Calculated properties

Nd<sub>2</sub>Ni<sub>2</sub>Ga [Immm]
functional: r2SCAN
remark: other calculations of this phase find no net moment
total magnetic moment: 6.55 μB/formula unit

Au<sub>5</sub>Zn [C2/m]
functional: r2SCAN
total magnetic moment: 0.00 μB/formula unit

NaPtSb [P63mc]
functional: r2SCAN+rVV10
total magnetic moment: 0.00 μB/formula unit

HfZrVSe<sub>6</sub> [R3]
functional: rVV10
remark: another spin order may be lower
total magnetic moment: 1.15 μB/formula unit

BaUO<sub>3</sub> [Pnma]
functional: r2SCAN
total magnetic moment: 2.0 μB/formula unit

H<sub>2</sub>CrO<sub>2</sub> [Cmc2<sub>1</sub>]
functional: r2SCAN+rVV10
remark: not the ground state
total magnetic moment: 4.0 μB/formula unit

TaPd<sub>2</sub>Ni [P4/mmm]
functional: r2SCAN+SOC
remark: another spin order may be lower
total magnetic moment: 0.72 μB/formula unit

Tl<sub>2</sub>RhF<sub>6</sub> [Fm-3m]
functional: rev-vdW-DF2
remark: another spin order may be lower
total magnetic moment: 1.00 μB/formula unit

Mg<sub>8</sub>GeSi<sub>3</sub>O<sub>16</sub> [Pm]
functional: r2SCAN
total magnetic moment: 0.00 μB/formula unit

CuWO<sub>3</sub>F<sub>2</sub> [P2<sub>1</sub>/m]
functional: r2SCAN+U
total magnetic moment: 0.00 μB/formula unit

LiBaF3 [Pm-3m]
functional: r2SCAN
total magnetic moment: 0.00 μB/formula unit

BaAg<sub>2</sub>S<sub>2</sub> [P-3m1]
functional: optB86b-vdW
total magnetic moment: 0.00 μB/formula unit

TiCrN2 [P4/mmm]
functional: LDA
remark: other calculations of this phase find no net moment
total magnetic moment: 2.50 μB/formula unit

SrNi<sub>5</sub>P<sub>3</sub> [Cmcm]
functional: r2SCAN
total magnetic moment: 0.00 μB/formula unit

WTi2ReS8 [P3m1]
functional: PBE+D3(BJ)
total magnetic moment: 0.49 μB/formula unit

Fe<sub>2</sub>Pt [C2/m]
functional: r2SCAN
total magnetic moment: 6.5 μB/formula unit